1. WTiSe3Te in P3m1, -4.5% biaxial strain in the (0001) plane: rVV10 lowest optical phonon at the zone centre (negative if imaginary) 13.86 cm⁻¹
2. ScPd6Sn2 in P-62m: DFT (PBEsol) lowest optical phonon at the zone centre (negative if imaginary) 51.28 cm⁻¹
3. Ti4O in Pm-3m, in the Zr4O lattice: DFT (r2SCAN) lowest optical phonon at the zone centre (negative if imaginary) 20.40 cm⁻¹
4. Y4P3Sb in Cmmm, on the lattice of Y4As3Sb: hybrid DFT (HSE06) lowest optical phonon at the zone centre (negative if imaginary) 85.76 cm⁻¹
5. Mn6N in P-31m, -1.6% biaxial strain in the (0001) plane: SevenNet-l3i5 (machine-learned potential) lowest optical phonon at the zone centre (negative if imaginary) 74.71 cm⁻¹
6. GaAl2B2P5 in R3m: DFT (r2SCAN) lowest optical phonon at the zone centre (negative if imaginary) 75.38 cm⁻¹, mean lattice thermal conductivity at 300 K 26.16 W/(m K), lattice thermal conductivity across the c axis at 300 K 31.02 W/(m K), mean lattice thermal conductivity at 300 K with a single isotope of each element 26.75 W/(m K)
7. Li4HF3 in Pm-3m: DFT-LDA lowest optical phonon at the zone centre (negative if imaginary) 247.3 cm⁻¹
8. Al2GaAs3 in R3: optB88-vdW lowest optical phonon at the zone centre (negative if imaginary) 55.94 cm⁻¹